Calculated properties

* Ba2GaSbO6 (space group #225): r²SCAN unit cell volume 523.6 Å³, number of formula units Z 4
* Ga3AsSb2 (space group P-3m1): GGA-PBEsol unit cell volume 129.9 Å³, number of atoms in the cell 6, volume per atom 21.64 Å³
* Au4MnSe4 (space group #121): HSE unit cell volume (Z = 2) 432.1 Å³, volume per atom 24.01 Å³
* TaVS8 (space group #89): GGA-PBE unit cell volume 182.5 Å³, number of atoms in the cell 10